DFT results

When Zn2Pd2Hf (C2/c) is calculated with r²SCAN, the 5d orbital population per Hf atom (occupied states) is 3.3, the mean energy of the filled hafnium 5d states measured from the Fermi level is -2.96 eV, the 4d orbital population per Pd atom (occupied states) is 9.3, the mean energy of the filled palladium 4d states measured from the Fermi level is -3.82 eV, the 3d orbital population per Zn atom (occupied states) is 9.9 and the mean energy of the filled zinc 3d states measured from the Fermi level is -7.74 eV.
When a (10-10) slab of Ga3Co2RhZr3 (P-62m) (12.0 Å thick film) is calculated with HSE06, the DOS within ~0.2 eV of EF is 0.503 states/eV per atom.
When WGaBiO6 (P-31c) is calculated with r²SCAN, the W–O nearest-neighbor distance is 1.92 angstrom, the Ga–O nearest-neighbor distance is 1.97 angstrom and the Bi–O nearest-neighbor distance is 2.38 angstrom.
When CH5ClNO3PZn (P21/c) is calculated with r2SCAN and r2SCAN+rVV10, the highest polar longitudinal optical phonon frequency is 3394 cm⁻¹.
We ran r²SCAN on Ba2Cu3O4Cl2 (I4/mmm) and found that its d(log moment)/d(log volume) is -0.28 and its bulk modulus −V(∂P/∂V) is 38.6 GPa.
When a film with its surfaces parallel to the (11-20) planes of AuLaGe (roughly 9 angstroms thick, using the ordered phase's crystallographic axes, outermost gold atoms replaced by silver) is calculated with HISS, the DOS within ~0.2 eV of EF is 0.442 states/eV per atom.
We ran r2SCAN+rVV10 on Ca3P2 (Ia-3) (at T = 600 K) and found that its κ_lat is 2.4 W/m-K, its lattice thermal conductivity κl in the absence of isotopic disorder is 2.5 W/m-K, its lattice thermal conductivity at a crystallite size of 100 nm is 1.9 W/m-K, its thermal diffusivity due to phonons is 1.8 mm²/s, its volumetric heat capacity at constant volume is 1.36 MJ/(m³ K) and its heat-capacity-weighted anharmonic linewidth-to-frequency ratio in percent is 2.2.
When AgInO5As (P-1) is calculated with r2SCAN+rVV10, the atomic volume is 12.6 Å^3/atom.